Sn8CuY4 in Pmm2, #25 was studied in r2SCAN, where its unscreened plasma frequency equals 4.00 eV, its rms electron group velocity at EF equals 6.62 ×10⁵ m/s, its ρλ equals 22.0 ×10⁻¹⁶ Ω m², its minimum plasma energy ħω_p equals 2.10 eV, its ħω_p (max) equals 4.97 eV and its ρλ product along the best axis equals 14.5 ×10⁻¹⁶ Ω m².